K2Mo2O3(O2)4·4H2O (P-1) / r2SCAN meta-GGA / electron effective mass m_e* (10° off the b-axis) 20 m_0
Ce3Cu4Ge4 (Immm) / r2SCAN meta-GGA / E_f -0.61 eV/atom